At the PBE0 level, the V$_{Zn}$–Si$_{Zn}$ center in wurtzite ZnO shows a (+/2+) defect level above the top of the valence band of 0.39 eV and a (0/+) defect level above the top of the valence band of 0.89 eV. At the Stillinger-Weber (force field) level, HgZn4SSe4 (space group I-4m2) shows a cell volume per atom of 23.2 Å³/atom. According to r2SCAN meta-GGA, O3-KCrS$_{2}$ has an absolute value of the nuclear quadrupole coupling constant of chromium of 3.77 MHz, a highest Cr NQR frequency of 1.89 MHz, a V$_{zz}$ at the S nucleus of -2.31 ×10²¹ V/m², an EFG asymmetry (S) of 0.00, an absolute value of the nuclear quadrupole coupling constant of sulfur of 3.88 MHz and a highest S NQR frequency of 1.94 MHz. According to r2SCAN meta-GGA, La$_{2}$Pt$_{3}$Al$_{4}$Si (space group P$\bar{4}$m2) has a nearest-neighbour bond length d(Pt–Al) of 2.48 Å, a nearest-neighbour bond length d(Al–Si) of 2.56 Å and a nearest-neighbour bond length d(La–Al) of 3.29 Å.